DFT results

[r2SCAN] C (No. 227), at 300 K: frequency below which heat is carried (50%) = 484 cm-1, frequency below which heat is carried (90%) = 811 cm-1
[PBEsol] ordered Ta0.25Nb0.75As0.5P0.5 (No. 8): bulk modulus = 192 GPa
[r2SCAN with HSE06 band edges] Li5TaO5 (C2/m), interstitial O: transition level above valence band (-1/-2) = 2.48 eV, transition level below conduction band (-1/-2) = 2.88 eV
[r2SCAN] CaFe2O4-type CaGa2O4: lattice thermal conductivity in its best direction at 600 K by the Boltzmann equation in r2SCAN = 5.31 W/(m K)